{"compound": "FeNbO2F4", "space_group": "Pc", "method": "r2SCAN+U+rVV10", "average volume per atom [Å3/atom]": 13}
{"compound": "delafossite AgScO2", "space_group": "R-3m, rhombohedral", "system": "magnesium at the scandium position", "method": "r2SCAN with HSE06 band edges", "(0/-1) level relative to the valence band maximum [eV]": 0.07, "(0/-1) level's depth below the conduction band minimum [eV]": 3.44}
{"compound": "YIn3S6", "space_group": "P21/m, monoclinic", "system": "interstitial hydrogen", "method": "DD-RSH-CAM", "(+1/0) level relative to the valence band maximum [eV]": 2.16, "(+1/0) level's depth below the conduction band minimum [eV]": 0.00}
{"compound": "Sc3Co2Si4", "space_group": "C2/m, monoclinic", "method": "r2SCAN meta-GGA", "Fermi-level DOS projected onto Sc 3d orbitals (per eV per Sc atom)": 0.71, "Fermi-level DOS projected onto Co 3d orbitals (per eV per Co atom)": 0.77, "Fermi-level DOS projected onto Si 3p orbitals (per eV per Si atom)": 0.20}
{"compound": "Lu2Hf2O5Se2", "space_group": "I4/mmm", "system": "on the lattice of La2Hf2O5Se2", "method": "r2SCAN meta-GGA", "average nearest-neighbor distance [angstrom]": 2.300, "mean Lu-site bond distance (CN = 4) [angstrom]": 2.502}
{"compound": "SrCo4O8", "space_group": "C2/m, monoclinic", "method": "r2SCAN+U", "electron effective mass along [010] [m_0]": 3.1, "electron effective mass at 3° from the a axis [m_0]": 5.7, "effective electron mass at 3° to the ab-plane normal [m_0]": 30}
{"compound": "ZrNiSi", "space_group": "Imma", "method": "DFT (PBEsol)", "electronic density of states near the Fermi level (within about 0.2 eV) [states/eV per atom]": 0.925, "modulus of rigidity (Hill average) [GPa]": 103.8, "isotropic Young's modulus in the Voigt–Reuss–Hill (VRH) scheme [GPa]": 261.4, "direction-averaged ω_p [eV]": 3.011, "product of resistivity and electron mean free path, averaged over directions [10⁻¹⁶ Ω m²]": 15.31, "ν_H": 0.260}
{"compound": "K2TiSe3", "space_group": "C2/c, monoclinic", "method": "r2SCAN+rVV10 shifted to the HSE06 gap", "refractive index at 589 nm normal to the ab plane": 2.45, "real part of the refractive index for E ∥ a at 589 nm": 2.47, "refractive index n_b at 589 nm": 2.65}
{"compound": "RhPd5", "space_group": "P4/mmm", "method": "HSE06 hybrid DFT", "electronic density of states near the Fermi level (within about 0.2 eV) [states/eV per atom]": 1.090}
{"compound": "PuMg2", "space_group": "Fd-3m, cubic", "method": "DFT-LDA", "electronic density of states near the Fermi level (within about 0.2 eV) [states/eV per atom]": 2.194, "spin polarisation near the Fermi level [%]": 55.46, "modulus of rigidity (Hill average) [GPa]": 19.84, "isotropic Young's modulus in the Voigt–Reuss–Hill (VRH) scheme [GPa]": 51.42, "c11 [GPa]": 79.89, "c12 [GPa]": 23.05}
{"compound": "V8C7", "space_group": "Fm-3m, cubic", "method": "r2SCAN meta-GGA", "K_0 [GPa]": 282}
{"compound": "LiIO3", "space_group": "P63", "method": "HSE06 hybrid DFT", "calculated lowest direct bandgap [eV]": 5.329}